Computed values

- monoclinic YKRb2F6: r2SCAN vibrational contribution to the entropy at 50 K 57 J/(mol K), vibrational contribution to the entropy at 100 K 141 J/(mol K), vibrational contribution to the entropy at 200 K 269 J/(mol K), vibrational contribution to the entropy at 298 K 357 J/(mol K), vibrational contribution to the entropy at 600 K 524 J/(mol K), vibrational contribution to the entropy at 1000 K 649 J/(mol K)
- SiSeS in P2_1/c: self-consistent phonons (a learned potential corrected by r2SCAN+rVV10, on DFT's structure as the potential relaxed it when warm) minimum T with no imaginary phonon modes (SCPH + r²SCAN-corrected MLIP) 0.0 K, anharmonicity measure σ^A at 300 K without zero-point motion (SCPH, r2SCAN-corrected potential) 0.18, static frequency of the softest cell-doubling mode at 300 K (SCPH, r2SCAN-corrected potential) 25 cm-1, static SCPH frequency of the lowest zone-center optical mode at 300 K using an r2SCAN-corrected MLIP 58 cm-1, minimum static SCPH frequency in the supercell at 300 K with a machine-learned potential corrected to r2SCAN 25 cm-1, vibrational entropy at 300 K from SCPH with an r2SCAN-corrected machine-learning potential 84.9 J/(mol K)
- orthorhombic GeS2 in Fdd2: r2SCAN+rVV10 CV,m at 50 K 19.2 J/(mol K), CV,m at 100 K 36.6 J/(mol K), CV,m at 200 K 57.0 J/(mol K), CV,m at 298 K 65.4 J/(mol K), CV,m at 600 K 72.3 J/(mol K), CV,m at 1000 K 73.8 J/(mol K); vs experiment: GeS2 (phase not stated): heat capacity = 15.702 cal/(mol K) (298 K)
- MnPtSi in P-6m2: r2SCAN energy above the convex hull 73 meV atom⁻¹, E_coh 5.12 eV per atom, DOS at the Fermi level 0.36 per eV per atom, γ_bare 2.58 mJ/(mol K²), density ρ 10.57 g/cm3, DFT+SOC formation energy -0.582 eV per atom
- Pd3Li4Si in R32: r2SCAN energy above the convex hull 0.0 meV atom⁻¹, E_coh 3.45 eV per atom, DOS at the Fermi level 0.33 per eV per atom, γ_bare 6.32 mJ/(mol K²), density ρ 5.39 g/cm3
- CuNbTi in P2_1/m: r2SCAN energy above the convex hull 74 meV atom⁻¹, E_coh 5.02 eV per atom, DOS at the Fermi level 0.74 per eV per atom, γ_bare 5.25 mJ/(mol K²), density ρ 7.29 g/cm3
- ZnPdIrHf in I-4m2: r2SCAN energy above the convex hull 54 meV atom⁻¹, E_coh 5.54 eV per atom, DOS at the Fermi level 0.27 per eV per atom, γ_bare 2.52 mJ/(mol K²), density ρ 14.43 g/cm3, DFT+SOC formation energy -0.766 eV per atom
- Al2AsSb in P3m1: PET-OMAD-S (machine-learned potential) lowest Γ-point phonon frequency excluding acoustic modes (imaginary reported as negative) 55.97 cm-1, mean coefficient of linear thermal expansion at T = 300 K 3.949 ppm/K, in-plane (⊥ c) coefficient of linear thermal expansion at 300 K 7.094 ppm/K, CTE ∥ c at 300 K -2.340 ppm/K, overall Grueneisen parameter (T = 300 K) 0.468, Cp at 300 K 90.32 J/(mol K)